Calculated properties

MACE-MPA-0 (machine-learned potential) gives Nb10Mo (C2/m, monoclinic) a unit cell volume of 394.9 Å³ and a number of formula units Z of 2.

DFT-r2SCAN gives Sc4V23PdGe24 (C2, monoclinic) a unit cell volume (Z = 2) of 1576 Å³.

HSE03 predicts that AuSi4 (Ccce) has a unit cell volume (20 atoms) of 322.4 Å³.

MEAM (force field) gives PtNi3 (R-3m) a unit cell volume (hexagonal axes) of 146.7 Å³ and a number of formula units Z of 3.